Compound  Space group  Functional  E_f [eV atom⁻¹]
Rb2NaZn3P3  P-62m  rev-vdW-DF2  -0.42
LiInS2  Pmc21  r2SCAN  -1.13
SnGaAsS  R3m, No. 160  PBE  -0.31
LiAsF6  R-3  PBEsol  -2.41
Hg3Po2Cl2  I213, No. 199  r2SCAN+rVV10  -0.49
OsSbTe  P21/c, No. 14  r2SCAN+rVV10  -0.14
ZnMg2  Fm-3m, No. 225  LDA  0.04
Co3Sr3Te2O12  R3, No. 146  r2SCAN+U  -1.95
LaOBiTe2  P4/nmm, No. 129  PBEsol  -1.56
Rh3ScB2  P6/mmm, No. 191  r2SCAN+rVV10  -0.70
PbBe2P2O8  P21/c, No. 14  r2SCAN+rVV10  -2.59
BiAs  Fm-3m  r2SCAN+rVV10  0.01
Ga2InAsP2  C2, No. 5  r2SCAN+rVV10  -0.42
NbTaC  P3m1, No. 156  PBEsol  -0.61
Zn3O2Se  Cmc21, No. 36  HSE06  -1.24
ordered Ta0.5Nb0.5P  Pc, No. 7  PBEsol  -1.06